PET-OMAD-S (machine-learned potential) gives LiNbS3 in R3c a cell volume (hexagonal axes) of 563.8 Å³ and a number of formula units Z of 6.
r2SCAN gives MnRu4Sn3 in I4/mmm a cell volume of 251.7 Å³ and a number of atoms in the cell of 16.
r2SCAN predicts that CsBeAs in P-6m2 has a cell volume (3 atoms) of 79.17 Å³ and a volume per atom of 26.39 Å³.
LDA predicts that YAg2 in I4/mmm has a cell volume (Z = 2) of 118.5 Å³ and a volume per atom of 19.76 Å³.
LDA gives BeHg3S4 in Amm2 a cell volume of 344.5 Å³ and a number of formula units Z of 2.
PBEsol predicts that RbTl2Tb3S6 in C2/m has a cell volume (Z = 2) of 615.4 Å³ and a volume per atom of 25.64 Å³.
r2SCAN predicts that Ca2AgMg in Amm2 has a cell volume (Z = 2) of 238.6 Å³.
r2SCAN gives ordered Mg0.25Cd0.25Zn0.5Te in I-4 a cell volume of 502.7 Å³ and a number of atoms in the cell of 16.
r2SCAN gives chalcopyrite CuAlS2 in I-42d a cell volume of 293.7 Å³ and a number of atoms in the cell of 16.
optB88-vdW gives hexagonal Li3Sb in P63/mmc a cell volume of 159.2 Å³ and a number of formula units Z of 2.
SevenNet-0 (machine-learned potential) gives TaNb2P3 in P-6m2 a cell volume of 96.82 Å³ and a number of atoms in the cell of 6.
rev-vdW-DF2 gives GaSiTe3 in C2/m a cell volume of 588.2 Å³ and a number of atoms in the cell of 20.
r²SCAN+rVV10 predicts that C11H10Cl2N2O4 in P-1 has a cell volume of 607.3 Å³, a number of formula units Z of 2 and a volume per atom of 10.47 Å³.
r2SCAN predicts that Mg2PbSnP4 in I-4 has a cell volume (16 atoms) of 410.9 Å³.
LDA predicts that AlInO3 in R3c has a cell volume (hexagonal axes) of 298.9 Å³ and a number of formula units Z of 6.
PBEsol gives Zr3Si4C7 in R3m a cell volume (hexagonal axes, Z = 3) of 533.1 Å³ and a volume per atom of 12.69 Å³.
r2SCAN predicts that CsV2I6 in P-31m has a cell volume of 403.3 Å³, a number of formula units Z of 1 and a volume per atom of 44.81 Å³.
r2SCAN gives NiAs-type MgTe in P63/mmc a cell volume of 105.3 Å³ and a number of atoms in the cell of 4.
SevenNet-l3i5 (machine-learned potential) gives Ca2TiRuO6 in I4/m a cell volume (Z = 2) of 231.6 Å³.
PBEsol gives Hf2N2S in P-3m1 a cell volume of 69.37 Å³ and a number of formula units Z of 1.
SevenNet-l3i5 (machine-learned potential) gives AcAuTeO6 in P312 a cell volume (Z = 1) of 139.7 Å³.
B3LYP predicts that Cu8Zn15BeAl8S32 in I-4 has a cell volume of 2543 Å³, a number of atoms in the cell of 128 and a volume per atom of 19.87 Å³.
CHGNet 0.3.0 (machine-learned potential) gives CaMnSe2O8 in C2/m a cell volume (Z = 2) of 356.9 Å³.
SevenNet-l3i5 (machine-learned potential) gives MgNi2In in I4/mmm a cell volume (Z = 2) of 117.7 Å³ and a volume per atom of 14.71 Å³.
PBEsol gives InS in Pnnm (remark: doubtful: it relaxed to a cell whose proportions differ from the given one's by over 8%) a cell volume of 184.6 Å³ and a number of formula units Z of 4.
LAK gives MgCr2Se4 in Fd-3m a cell volume (56 atoms) of 1275 Å³.
optPBE-vdW predicts that MgCu2SiS2TeSe in Cm has a cell volume (Z = 2) of 356.6 Å³.
r2SCAN gives RbTlWO4 in C2/m a cell volume (Z = 4) of 578.8 Å³.
r2SCAN predicts that zinc-blende CdS in F-43m has a cell volume of 202.7 Å³ and a number of atoms in the cell of 8.
r2SCAN gives ScCu2Ag3 in Imm2 a cell volume (12 atoms) of 194.8 Å³.
r²SCAN+rVV10 predicts that Sc2Ge2O5 in P-3m1 has a cell volume of 115.7 Å³ and a number of formula units Z of 1.
r²SCAN+U gives Cs2MgFeO4 in I-4 a cell volume of 290.9 Å³, a number of atoms in the cell of 16 and a volume per atom of 18.18 Å³.